DFT results

Task: estimate the r2SCAN+rVV10 result for LaCoSi<sub>3</sub> (I4mm).
Answer: proportion of the equilibrium crystal habit covered by {001} faces 1.9 %